Computed values

compound; symmetry; system; theory; result
KRuF₆ (potassium hexafluororuthenate(V)); R-3, #148; -; r2SCAN; largest spin moment on one atom 1.842 μB
CsNa₃Li₁₂Ge₄O₁₆; I4/m, #87; electrons as charge carriers; r²SCAN + SOC; "Seebeck coefficient at 900 K (doping 1e+18 per cm³) -549 μV/K; Seebeck coefficient at 900 K (doping 1e+19 per cm³) -352 μV/K; Seebeck coefficient at 900 K (doping 1e+20 per cm³) -168 μV/K"